Computed values

HSE06 predicts that triclinic MnC₁₈N₅H₁₆O₄ in P1̄, triclinic (+4.5% uniaxial strain along [001]) (remark: doubtful) has a mean electron mass of 2.66 m_e.
HSE06 predicts that Ag$_{2}$SeF$_{6}$ in C2/m has a calculated least direct gap of 4.55 eV and a calculated band gap with spin-orbit coupling of 3.87 eV.